First-principles data

r²SCAN run on Sr2MnMoO6 (space group P21/c) finished: unit-cell volume (20 atoms) = 253.8 Å³, volume per atom = 12.69 Å³
r²SCAN run on ThNH (space group P4/nmm) finished: conventional cell volume (6 atoms) = 94.98 Å³
r²SCAN run on MgNi5Al6 (space group Cmmm) finished: volume of the conventional unit cell (Z = 2) = 300.7 Å³, volume per atom = 12.53 Å³
WC run on In4GaP4Sb (space group Imm2) finished: unit cell volume = 529.0 Å³, number of formula units Z = 2
r²SCAN run on NaCsTeSe (space group P3m1) finished: conventional cell volume = 162.1 Å³, number of formula units Z = 1
PBE+U run on VRbCsF5 (space group Cmcm) finished: unit cell volume (Z = 4) = 651.5 Å³, volume per atom = 20.36 Å³
r2SCAN+rVV10 run on Cd2CP2O6Cl2·5H2O (space group P-1) finished: unit cell volume (Z = 2) = 608.7 Å³
PBE run on PbSi2Ge3 (space group C222_1) finished: cell volume = 600.8 Å³, number of atoms in the cell = 24
r²SCAN run on KAsH2 (space group Cm) finished: volume of the conventional unit cell = 172.4 Å³, number of atoms in the cell = 8
HISS run on beta-PbO2 (space group P4_2/mnm) finished: unit cell volume = 80.49 Å³, number of formula units Z = 2, volume per atom = 13.41 Å³
PBEsol run on AlIn2BAs4 (space group Amm2) finished: volume of the unit cell (Z = 2) = 364.5 Å³
PBEsol run on L-Ta3LiO8 finished: cell volume V (Z = 4) = 547.2 Å³
LDA run on Y2BaO4 (space group Fd-3m) finished: conventional cell volume (Z = 8) = 948.5 Å³
PBEsol run on rocksalt ScS (space group Fm-3m) finished: cell volume V = 136.2 Å³, number of formula units Z = 4, volume per atom = 17.03 Å³
r2SCAN+U run on Ni2YSbO6 (space group R3) finished: volume of the unit cell (hexagonal axes) = 345.9 Å³, number of formula units Z = 3, volume per atom = 11.53 Å³
MS2 run on Au3ZrS4 (space group P-43m) finished: unit-cell volume (8 atoms) = 206.4 Å³
r2SCAN+rVV10 run on SnAg3Li3 (space group R3m) finished: volume of the conventional unit cell (hexagonal axes, 21 atoms) = 347.8 Å³
r²SCAN run on Ta4Ni25 (space group I-43m) finished: conventional cell volume = 660.0 Å³, number of formula units Z = 2
OFR2 run on Pt2IrMo3 (space group P4/mmm) finished: unit cell volume (Z = 1) = 89.26 Å³
PBEsol run on Sn3RuLa (space group I4mm) finished: unit cell volume = 245.1 Å³, number of atoms in the cell = 10
r2SCAN+rVV10 run on LiDyW2O8 (space group P2/c) finished: cell volume = 285.6 Å³, number of atoms in the cell = 24, volume per atom = 11.90 Å³
r²SCAN run on La2SbI2 (space group P-3m1) finished: volume of the unit cell (Z = 1) = 205.2 Å³
r²SCAN run on Zn3GeO5 (space group Cc) finished: cell volume V (Z = 4) = 465.5 Å³
r²SCAN run on Te2Se (space group P-3m1) finished: volume of the conventional unit cell = 86.37 Å³, number of atoms in the cell = 3
AM05 run on NbCu (space group P4/mmm) finished: conventional cell volume = 28.84 Å³, number of atoms in the cell = 2
r2SCAN+rVV10 run on InMgSi2Te6 (space group R3) finished: conventional cell volume (hexagonal axes, Z = 3) = 915.0 Å³, volume per atom = 30.50 Å³
WC run on Ca2STe (space group R3m) finished: unit cell volume (hexagonal axes, 12 atoms) = 430.8 Å³, volume per atom = 35.90 Å³
PBE run on Al2PAs (space group R3m) finished: conventional cell volume (hexagonal axes) = 266.5 Å³, number of formula units Z = 3
r²SCAN run on Al4Ru3Ni (space group Im-3m) finished: volume of the conventional unit cell (Z = 2) = 206.4 Å³, volume per atom = 12.90 Å³
r2SCAN+rVV10 run on δ-GaSe finished: volume of the unit cell = 392.8 Å³, number of formula units Z = 8, volume per atom = 24.55 Å³
PBE run on SiSn (space group R3m) finished: volume of the unit cell (hexagonal axes) = 847.4 Å³, number of atoms in the cell = 30
r2SCAN+D3(BJ) run on LiAlSe2O8 (space group C2/m) finished: volume of the unit cell (Z = 2) = 268.7 Å³